| Compound | Space group | Method | Result |
|---|---|---|---|
| Zr3Cu4Ge2 | P-62m | r2SCAN | mean on-site force constant Φ_ii of Zr 157 N/m; mean on-site force constant Φ_ii of Cu 106 N/m; mean on-site force constant Φ_ii of Ge 178 N/m |
| Fe3ZnC | R-3m | r2SCAN | mean on-site force constant Φ_ii of Fe 190 N/m; mean on-site force constant Φ_ii of Zn 90 N/m; mean on-site force constant Φ_ii of C 318 N/m |